We ran r2SCAN+rVV10 on C<sub>13</sub>H<sub>14</sub>BrNO<sub>4</sub> (C2, No. 5) and found that its E<sub>f</sub> is -0.2 eV per atom.